Calculated properties

Q: What does PBE+D3(BJ) give for Zr2S3Se (space group P3m1)?
A: The lattice constant a is 3.571 Å and the lattice constant c is 12.09 Å.

Task: estimate the DFT-PBEsol result for CoNi2Cu3Sn2 (space group Pm) (+1.5% uniaxial strain along [100]).
Answer: lattice constant a 4.770 Å, lattice constant b 4.217 Å, lattice constant c 5.183 Å, density 9.628 g/cm³, mean distance to the nearest neighbour 2.559 Å and shortest distance from Co to its first shell of neighbours 2.589 Å